La4Co3MnO12 (space group P-1), at 300 K by r2SCAN+U => lattice thermal conductivity κ_L of an individual 100 nm crystallite along the a axis 3.2 W/mK, lattice thermal conductivity κ_L of an individual 100 nm crystallite along the b axis 3.1 W/mK, intragrain lattice thermal conductivity along c for a grain size of 100 nm 2.6 W/mK